Computed values

Y3Pd7P4 (C2/m); r2SCAN; average Bader volume of Y 14.2 Å3; average Bader volume of Pd 17.3 Å3; average Bader volume of P 17.4 Å3
CrHfNbO6 (P42nm); r2SCAN+U; average Bader volume of Cr 7.8 Å3; average Bader volume of Hf 9.9 Å3; average Bader volume of Nb 8.9 Å3; average Bader volume of O 12.7 Å3
Mg2FeRh4Sn (P4/mmm); r2SCAN; average Bader volume of Mg 5.0 Å3; average Bader volume of Fe 11.4 Å3; average Bader volume of Rh 20.0 Å3; average Bader volume of Sn 16.2 Å3
PbPdTeO6 (P-31c); r2SCAN; average Bader volume of Pb 21.8 Å3; average Bader volume of Pd 11.1 Å3; average Bader volume of Te 8.8 Å3; average Bader volume of O 14.3 Å3